DFT results

FrGa(SO4)2 (P-3) by r2SCAN shifted to the HSE06 gap -> refractive index at 589 nm (E ⊥ c) 1.61, c-axis refractive index at 589 nm 1.62
Mg(HSeO₃)₂ (P2₁/c) by r2SCAN shifted to the HSE06 gap -> RI at 589 nm (along b) 1.72, refractive index at 589 nm for light polarized at 16° to a 1.80, principal refractive index at 589 nm (axis inclined 47° to c) 1.81